DFT results

Compound & Symmetry & Functional & Result \\
\hline
rhombohedral Sr2TeI2 & #166 & SCAN+rVV10 & unit cell volume (hexagonal axes, Z = 3) 632.7 Å³; volume per atom 42.18 Å³ \\
orthorhombic CrIr2Zn & #65 & DFT (r2SCAN) & unit cell volume 106.2 Å³; number of formula units Z 2 \\
Cd6SnSSe6 & R3m & MACE-MPA-0 (machine-learned potential) & unit cell volume (hexagonal axes, Z = 3) 999.4 Å³ \\
tetragonal Ni2Pd2Be3Al & #123 & DFT (r2SCAN) & unit cell volume (8 atoms) 85.52 Å³; volume per atom 10.69 Å³ \\
Na3AmBr6 & R3 & r2SCAN+rVV10 & unit cell volume (hexagonal axes, 30 atoms) 920.4 Å³ \\
triclinic C14H12CuN6O2S2 & #2 & r2SCAN+rVV10 & unit cell volume (37 atoms) 411.1 Å³ \\
ZnPb3 & Fm-3m & revPBE & unit cell volume (Z = 4) 473.2 Å³; volume per atom 29.58 Å³ \\
Pt2Al3 & P-3m1 & DFT (LDA) & unit cell volume 77.57 Å³; number of atoms in the cell 5 \\
CdHgS2 & Pna21 & MACE-MPA-0 (machine-learned potential) & unit cell volume 427.4 Å³; number of formula units Z 4; volume per atom 26.71 Å³ \\
Rb3SnF5 & I4cm & DFT (PBE) & unit cell volume 838.4 Å³; number of formula units Z 4 \\
triclinic C6H6As2Cl4N2 & #2 & r2SCAN+rVV10 & unit cell volume (40 atoms) 579.6 Å³; volume per atom 14.49 Å³ \\
orthorhombic YScAl2N4 & #25 & SevenNet-l3i5 (machine-learned potential) & unit cell volume (8 atoms) 87.43 Å³ \\